Computed values

Q: What does DFT-r2SCAN give for tetragonal intermetallic NbRh₂Au (space group P4/mmm)?
A: The energy above hull is 48 meV/atom, the cohesive energy is 5.57 eV/atom, the states at Fermi level is 0.28 per eV per atom, the unenhanced Sommerfeld coefficient is 2.68 mJ/(mol K²), the density is 13.43 g/cm³ and the formation energy with spin-orbit coupling is -0.403 eV/atom.

Task: estimate the r2SCAN+U+rVV10 result for trigonal Rb₃MnCr₂Cl₉ (rubidium manganese chromium chloride) (space group P3̄m1).
Answer: energy above hull 11 meV/atom, states at Fermi level 0.09 per eV per atom, unenhanced Sommerfeld coefficient 3.3 mJ/(mol K²) and density 3.29 g/cm³